First-principles data

| Formula | Method | Remark | Result |
|---|---|---|---|
| monolayer HfS2 on 1T-TaSe2 | r2SCAN+rVV10 | - | unrelaxed work of separation 0.252 J/m²; spacing 3.35 Å; work function of the contact 4.84 eV |
| Cd(0001)/monolayer ZrS₃ | r2SCAN+rVV10 | - | unrelaxed work of separation 0.484 J/m²; spacing 3.167 Å; work function of the contact 3.886 eV; change of vacuum level on adding the sheet 0.819 eV |
| monolayer WSSe (Se side down) on CoSi2(110) | r2SCAN+rVV10 | - | unrelaxed work of separation 0.508 J/m²; spacing 3.02 Å; work function of the contact 5.04 eV; change of vacuum level on adding the sheet 0.000538 eV |
| monolayer GeSe on Ru(0001) | r2SCAN+rVV10 | the sheet didn't stay whole | unrelaxed work of separation 2.57 J/m²; spacing 2.26 Å; work function of the contact 5.16 eV; change of vacuum level on adding the sheet -0.711 eV |
| ZrSiSe/monolayer MoS₂ | r2SCAN+rVV10 | - | unrelaxed work of separation 0.295 J/m²; spacing 3.37 Å; work function of the contact 4.91 eV; change of vacuum level on adding the sheet 0.126 eV |
| Pd(111)/monolayer MoSe₂ | r2SCAN+rVV10 | - | unrelaxed work of separation 1.29 J/m²; spacing 2.39 Å; work function of the contact 5.33 eV; change of vacuum level on adding the sheet -0.533 eV |
| Sb(0001)/monolayer α-In₂Se₃ (octahedral In down) | r2SCAN+rVV10 | - | unrelaxed work of separation 0.306 J/m²; spacing 3.322 Å; work function of the contact 4.076 eV; change of vacuum level on adding the sheet -0.297 eV |
| IrO₂(110)/monolayer WSSe (S side down) | r2SCAN+rVV10 | - | unrelaxed work of separation 0.652 J/m²; spacing 2.06 Å; work function of the contact 6.06 eV; change of vacuum level on adding the sheet -1.47 eV |